First-principles data

According to r2SCAN+rVV10, RhGe2Te2Se2 (space group C2/m) has a density of states at the Fermi level of 0.32 per eV per atom.
According to r2SCAN+rVV10, Zr4BN (space group Imma) has an interfacial adhesion work W_adh with Mg(0001) at the r²SCAN+rVV10 level of 2.64 J/m².
At the DFT (r2SCAN) level, Ga2In2Mg7 (space group C2/m) shows a n(In 5s) per atom summed over filled states of 1.5, a DOS-weighted average of E − EF over occupied In 5s states of -5.44 eV, a n(In 5p) per atom summed over filled states of 2.8, a DOS-weighted average of E − EF over occupied In 5p states of -2.98 eV, a n(Ga 4s) per atom summed over filled states of 1.6 and a DOS-weighted average of E − EF over occupied Ga 4s states of -6.09 eV.
At the DFT (r2SCAN) level, wurtzite indium antimonide shows a K0 of 43 GPa. As measured, InSb (F-43m) has a bulk modulus of 46.9 GPa.